DFT results

Mg3Zn4Ga4 (Immm)
functional: r2SCAN
interband ε2 (3 eV): 17
interband ε2 (5 eV): 2.9

Hf3Pt3Zn2 (P63/mcm)
functional: r2SCAN
wavelength (dip in reflectance): 390 nm
reflectance (dip in reflectance): 42 %

Zn2Ni3Mn (#123)
functional: r2SCAN
resistivity times mean free path along worst axis: 13.0 ×10⁻¹⁶ Ω m²
spin polarisation of current: 79 %

CuIrTi6 (#139)
functional: r2SCAN
reflectance (450 nm): 52 %
reflectance (550 nm): 55 %
reflectance (633 nm): 60 %
reflectance (650 nm): 60 %

PtNi2 (#164), with the lattice vectors of Ir2Pt
functional: PBEsol
longitudinal speed of sound in a polycrystal: 3.748 km/s
transverse speed of sound in a polycrystal: 2.147 km/s
elastic Debye temperature: 291.9 K

F-43m CdSe(110) on P-4m2 InGaSb2(100) [zincblende (110)], fit 3
functional: r²SCAN+rVV10
remark: this method missed its lab check
valence offset (film less substrate): -1.37 eV
conduction offset (film less substrate): -0.31 eV

ordered Hg0.8Cd0.2Te (#156), (10-10)-oriented surface, Hg5Te5 termination above Hg3Cd2Te5 and, on the other side, Hg3Cd2Te5 termination above Hg5Te5
functional: r²SCAN+rVV10
mean surface energy: 0.24 J/m²
mean tensile surface stress averaged over directions: 0.2 N/m

Ir2NiSc (#123)
functional: r2SCAN
mean Bader basin volume (Sc): 8.8 Å³
mean Bader basin volume (Ni): 11.6 Å³
mean Bader basin volume (Ir): 18.2 Å³

D022-type trinickel aluminide
functional: HSE06
volume: 11 Å³ per atom

Fe3Si/β-Ga2O3(100) interface
functional: r²SCAN with HSE06 band edges
remark: this method failed its lab check
electron barrier: 0.28 eV
hole barrier: 3.90 eV

PbCsSb (#156)
functional: PBEsol
volume: 41 Å³ per atom

CrMoV6 (#65)
functional: r2SCAN
density: 7.03 g/cm³